{"compound": "TaHfWMo", "space_group": "F-43m", "method": "PET-OMAD-S (machine-learned potential)", "lowest zone-center optical phonon frequency (negative if imaginary) [cm-1]": 117.6, "mean coefficient of linear thermal expansion at T = 300 K [ppm/°C]": 7.290, "average Grüneisen parameter at 300 K": 1.739, "Cp (300 K) [J/(mol K)]": 97.40, "entropy at 298.15 K [J/(mol K)]": 153.64}
{"compound": "B5N4P", "space_group": "I-4, no. 82", "method": "PET-OMAD-S (machine-learned potential)", "lowest zone-center optical phonon frequency (negative if imaginary) [cm-1]": 478.9, "mean coefficient of linear thermal expansion at T = 300 K [ppm/°C]": 2.724, "linear thermal expansion coefficient perpendicular to the c axis at 300 K [ppm/°C]": 1.929, "linear expansion coefficient α∥c at 300 K [ppm/°C]": 4.314, "average Grüneisen parameter at 300 K": 0.947, "Cp (300 K) [J/(mol K)]": 105.6}